DFT results

compound, space group, expt., theory, result
LiHI3, P-1, -, r2SCAN+rVV10, hole mass (at 12° from b) 0.87 m_e; hole mass (at 12° from a) 1.3 m_e; hole mass (at 9° from the normal to the ab plane) 5.3 m_e
SrC2O4·H2O, P-1, -, r2SCAN, hole mass (at 12° from [111]) 4.0 m_e; hole mass (at 10° from [1−10]) 6.2 m_e; hole mass (at 17° from [11−1]) 14 m_e
cesium cobalt niobium sulfide (Cs2CoNbS4), P-1, -, r2SCAN+rVV10, hole mass (along [110]) 1.6 m_e; hole mass (at 10° from the normal to the ab plane) 20 m_e
NaGa3O2F6, P-3m1, -, r2SCAN, hole mass (in the ab plane) 10 m_e
Cu2As4S3Cl2, P21/m, -, r2SCAN+rVV10, hole mass (along b) 2.4 m_e; hole mass (at 20° from the normal to the ab plane) 6.3 m_e; hole mass (at 20° from a) 10 m_e
sodium lithium manganese chloride (NaLiMnCl6), P312, -, r2SCAN+U, hole mass (in the ab plane) 15 m_e; hole mass (along c) 4.2 m_e
cesium gold bromide (Cs2AuBr4), P4/mmm, -, r2SCAN+rVV10, hole mass (in the ab plane) 2.5 m_e
cesium manganese oxide (CsMn3O6), C2, -, r2SCAN+U, hole mass (along b) 13 m_e; hole mass (along a) 21 m_e
RbLiCoO3, Cmcm, -, r2SCAN+U, hole mass (along c) 6.9 m_e; hole mass (along a) 7.9 m_e; hole mass (along b) 13 m_e
PaS4I, P21/m, -, r2SCAN+rVV10, hole mass (along b) 0.74 m_e; hole mass (at 4° from [101]) 2.1 m_e; hole mass (at 2° from [10−1]) 8.8 m_e
RaNi3V2O8(OH)2, R-3m, -, r2SCAN+U, hole mass (in the ab plane) 5.1 m_e
C9H10Cl2CuN2, P-1, -, r2SCAN+rVV10, hole mass (at 9° from b) 19 m_e; hole mass (at 26° from [10−1]) 35 m_e
In2TeS4, I4/m, -, r2SCAN+rVV10, hole mass (in the ab plane) 2.2 m_e; hole mass (along c) 2.8 m_e
SrSO4, Cmcm, -, r2SCAN, hole mass (along a) 2.9 m_e; hole mass (along b) 5.1 m_e; hole mass (along c) 15 m_e
calcium gallium arsenide (Ca5Ga2As6), Pbam, -, r2SCAN, hole mass (along c) 0.20 m_e; hole mass (along b) 1.2 m_e; hole mass (along a) 14 m_e
ZnSnSb2, I-42d, "hole mass 0.25 m_e (valence band B), hole mass 0.031 m_e (300 K, second valence band (p2))", r2SCAN+rVV10, hole mass (in the ab plane) 0.26 m_e; hole mass (along c) 0.28 m_e
barium yttrium gallium telluride (Ba2YGaTe5), Cmc21, -, r2SCAN+rVV10, hole mass (along b) 0.34 m_e; hole mass (along a) 1.3 m_e; hole mass (along c) 1.4 m_e
sodium lithium copper fluoride (Na2LiCuF6), P21/c, -, r2SCAN, hole mass (normal to the ab plane) 6.0 m_e; hole mass (along a) 29 m_e
magnesium manganese chloride (Mg3MnCl8), R-3m, -, r2SCAN+U+rVV10, hole mass (in the ab plane) 1.9 m_e; hole mass (along c) 2.9 m_e
Mn2GaCr3Se8, R-3m, -, r2SCAN, hole mass (in the ab plane) 0.93 m_e; hole mass (along c) 10 m_e
K2LiPSe4, Fddd, -, r2SCAN+rVV10, hole mass (along b) 0.73 m_e; hole mass (along a) 1.1 m_e; hole mass (along c) 3.6 m_e
C10H23NO4, P-1, -, r2SCAN+rVV10, hole mass (at 15° from the normal to the ac plane) 44 m_e
Cu2Mg3(AsO4)3, C2/c, -, r2SCAN, hole mass (along c) 1.2 m_e
KLaGeSe4, P21, -, r2SCAN+rVV10, hole mass (along b) 0.24 m_e; hole mass (at 5° from a) 3.0 m_e; hole mass (at 5° from the normal to the ab plane) 12 m_e
CsTcH2Br8, P-1, -, r2SCAN+rVV10, hole mass (at 8° from a) 2.0 m_e; hole mass (at 4° from [1−1−1]) 5.1 m_e; hole mass (at 24° from [01−1]) 22 m_e
strontium yttrium gallium sulfide (Sr2YGaS5), Cmc21, -, r2SCAN, hole mass (along b) 0.54 m_e; hole mass (along a) 2.5 m_e; hole mass (along c) 3.1 m_e
MgZn4(Se2O4)(Se2O5)2(SeO3)2, P1, -, r2SCAN, hole mass (along a) 2.7 m_e
copper rhodium selenide (CuRhSe2), P21/m, -, r2SCAN, hole mass (at 8° from a) 1.3 m_e; hole mass (at 8° from the normal to the ab plane) 1.9 m_e; hole mass (along b) 2.3 m_e
LaAgGe2S6, C2/c, -, r2SCAN, hole mass (at 14° from [10−1]) 0.90 m_e; hole mass (along b) 2.7 m_e; hole mass (at 23° from [101]) 5.3 m_e
claudetite (As2O3), -, -, r2SCAN+rVV10, hole mass (at 6° from a) 2.0 m_e; hole mass (along b) 4.1 m_e; hole mass (at 6° from the normal to the ab plane) 4.3 m_e
SmLuS3, Cmcm, -, r2SCAN, hole mass (along c) 0.35 m_e; hole mass (along b) 1.4 m_e; hole mass (along a) 1.5 m_e
cesium copper bromide (Cs3CuBr5), Ibam, -, r2SCAN+rVV10, hole mass (along c) 2.3 m_e; hole mass (along b) 2.4 m_e; hole mass (along a) 7.1 m_e